{"compound": "BaCoNb2O8", "space_group": "P-1", "method": "r2SCAN+U", "bulk over shear modulus": 1.46, "longitudinal sound speed [km/s]": 4.27, "transverse sound speed [km/s]": 2.56, "mean sound speed [km/s]": 2.83, "Debye temperature [K]": 344, "minimum lattice thermal conductivity [W/(m K)]": 0.87}
{"compound": "BaSnF6", "space_group": "R-3", "method": "r2SCAN", "bulk over shear modulus": 1.63, "longitudinal sound speed [km/s]": 3.85, "transverse sound speed [km/s]": 2.24, "mean sound speed [km/s]": 2.48, "Debye temperature [K]": 302, "minimum lattice thermal conductivity [W/(m K)]": 0.78}
{"compound": "V5W3O20", "space_group": "P-1", "method": "r2SCAN+U", "bulk over shear modulus": 2.31, "longitudinal sound speed [km/s]": 5.96, "transverse sound speed [km/s]": 3.13, "mean sound speed [km/s]": 3.50, "Debye temperature [K]": 447, "minimum lattice thermal conductivity [W/(m K)]": 1.3}
{"compound": "HgCd(SeCN)4", "space_group": "I-4", "method": "r2SCAN", "bulk over shear modulus": 2.30, "longitudinal sound speed [km/s]": 1.84, "transverse sound speed [km/s]": 0.96, "mean sound speed [km/s]": 1.08, "Debye temperature [K]": 113, "minimum lattice thermal conductivity [W/(m K)]": 0.26}
{"compound": "GaNbO4", "space_group": "C2/m", "method": "r2SCAN", "bulk over shear modulus": 2.80, "longitudinal sound speed [km/s]": 7.43, "transverse sound speed [km/s]": 3.65, "mean sound speed [km/s]": 4.10, "Debye temperature [K]": 527, "minimum lattice thermal conductivity [W/(m K)]": 1.5}
{"compound": "ErMoO4F", "space_group": "P2_1/c", "method": "r2SCAN", "bulk over shear modulus": 2.24, "longitudinal sound speed [km/s]": 5.08, "transverse sound speed [km/s]": 2.69, "mean sound speed [km/s]": 3.00, "Debye temperature [K]": 375, "minimum lattice thermal conductivity [W/(m K)]": 1.0}
{"compound": "CrNbSe4", "space_group": "P2/m", "method": "r2SCAN+rVV10", "remark": "metallic, and in good metals electrons carry most of the heat", "bulk over shear modulus": 1.81, "longitudinal sound speed [km/s]": 3.24, "transverse sound speed [km/s]": 1.83, "mean sound speed [km/s]": 2.03, "Debye temperature [K]": 215, "minimum lattice thermal conductivity [W/(m K)]": 0.48}
{"compound": "V2Cr2C3", "space_group": "C2/m", "method": "r2SCAN", "remark": "metallic, and in good metals electrons carry most of the heat", "bulk over shear modulus": 1.46, "longitudinal sound speed [km/s]": 8.09, "transverse sound speed [km/s]": 4.84, "mean sound speed [km/s]": 5.36, "Debye temperature [K]": 745, "minimum lattice thermal conductivity [W/(m K)]": 2.2}
{"compound": "AuRhSe4", "space_group": "P2/m", "method": "r2SCAN", "bulk over shear modulus": 1.45, "longitudinal sound speed [km/s]": 3.56, "transverse sound speed [km/s]": 2.13, "mean sound speed [km/s]": 2.36, "Debye temperature [K]": 250, "minimum lattice thermal conductivity [W/(m K)]": 0.55}
{"compound": "ternesite (Ca5Si2O8(SO4))", "method": "r2SCAN", "bulk over shear modulus": 1.96, "longitudinal sound speed [km/s]": 6.69, "transverse sound speed [km/s]": 3.69, "mean sound speed [km/s]": 4.11, "Debye temperature [K]": 516, "minimum lattice thermal conductivity [W/(m K)]": 1.4}
{"compound": "La4Zn3Bi8", "space_group": "I-42m", "method": "r2SCAN+rVV10", "remark": "metallic, and in good metals electrons carry most of the heat", "bulk over shear modulus": 1.86, "longitudinal sound speed [km/s]": 3.21, "transverse sound speed [km/s]": 1.79, "mean sound speed [km/s]": 2.00, "Debye temperature [K]": 193, "minimum lattice thermal conductivity [W/(m K)]": 0.40}
{"compound": "AgCu3F6", "space_group": "C2/m", "method": "r2SCAN", "bulk over shear modulus": 5.15, "longitudinal sound speed [km/s]": 4.03, "transverse sound speed [km/s]": 1.58, "mean sound speed [km/s]": 1.80, "Debye temperature [K]": 230, "minimum lattice thermal conductivity [W/(m K)]": 0.74}
{"compound": "MgHg4Se5", "space_group": "P3m1", "method": "r2SCAN+rVV10", "bulk over shear modulus": 4.08, "longitudinal sound speed [km/s]": 3.12, "transverse sound speed [km/s]": 1.34, "mean sound speed [km/s]": 1.51, "Debye temperature [K]": 148, "minimum lattice thermal conductivity [W/(m K)]": 0.35}
{"compound": "HfZrTi2P2", "space_group": "I4mm", "method": "r2SCAN", "remark": "metallic, and in good metals electrons carry most of the heat", "bulk over shear modulus": 1.73, "longitudinal sound speed [km/s]": 6.29, "transverse sound speed [km/s]": 3.59, "mean sound speed [km/s]": 3.99, "Debye temperature [K]": 469, "minimum lattice thermal conductivity [W/(m K)]": 1.2}
{"compound": "LaSc5Ru6", "space_group": "Immm", "method": "r2SCAN", "remark": "metallic, and in good metals electrons carry most of the heat", "bulk over shear modulus": 2.34, "longitudinal sound speed [km/s]": 5.29, "transverse sound speed [km/s]": 2.76, "mean sound speed [km/s]": 3.09, "Debye temperature [K]": 358, "minimum lattice thermal conductivity [W/(m K)]": 0.91}
{"compound": "NH4B6PO10(OH)4·H2O", "space_group": "P-1", "method": "r2SCAN+rVV10", "bulk over shear modulus": 1.62, "longitudinal sound speed [km/s]": 4.97, "transverse sound speed [km/s]": 2.90, "mean sound speed [km/s]": 3.21, "Debye temperature [K]": 458, "minimum lattice thermal conductivity [W/(m K)]": 1.4}